Crystal  Symmetry  Method  Strongest infrared line [cm-1]  Strongest infrared line's intensity [km/mol]  Total infrared intensity [km/mol]  Highest polar longitudinal frequency [cm-1]
KCu2NbS4  Ama2  r²SCAN  445  204  1019  459
Dy2Be2GeO7  P-421m  r²SCAN  917  1214  8713  1026
Tl₄HgI₆  P4/mnc, no. 128  r²SCAN+rVV10 and r²SCAN  43  268  866  177
struvite-type TlMgAsO₄·6H₂O  -  r²SCAN+rVV10 and r²SCAN  3113  5390  36716  3539
MgZn₃S₄  Pm, no. 6  r²SCAN  263  417  2402  400
Nb₂NiRuSn₂  I-42d, no. 122  r²SCAN  234  1846  3830  279
LaWO4Cl  Pnma  r²SCAN  712  1589  6034  985
CoF2  Fm-3m  r²SCAN+U and HSE06  258  690  690  458
AgCrHfS4  Cm  r²SCAN and PBEsol+U  207  609  2868  360
Ba3NiRu2O9  P63/mmc  r²SCAN+U and PBEsol+U  630  3808  12956  708
Cs₂U₃O₈(TeO₃)₂  P-1, no. 2  r²SCAN  843  2387  15775  909
TaNiGa  F-43m  r²SCAN  274  1148  1246  305
Dy₂Cu(SO₄)₂(TeO₃)₂  P-1, no. 2  r²SCAN and HSE06  1188  2362  14537  1252
mullite-type Bi₂Al₄O₉  -  r²SCAN  474  2091  12689  948
Ba₂CdAs₂  Cmc2₁, no. 36  r²SCAN+rVV10 and r²SCAN  135  293  1208  191
TlHoS₂  R-3m, no. 166  r²SCAN+rVV10 and r²SCAN  179  1250  1926  293